First-principles data

At the r²SCAN level, Gd3Lu13O24 (C2) shows a calculated non-polar reference's band gap of 3.40 eV. At the r²SCAN+rVV10 level, Ba2ZnHfS5 (Cmc21) shows a calculated non-polar reference's band gap of 0.90 eV. According to r²SCAN, La3Si6N11 (P4bm) has a calculated non-polar reference's band gap of 1.66 eV. According to r²SCAN+U, Ni3OF5 (P1) has a calculated non-polar reference's band gap of 1.20 eV. According to r²SCAN, BaBi2Ga2O7 (C2) has a calculated non-polar reference's band gap of 3.69 eV.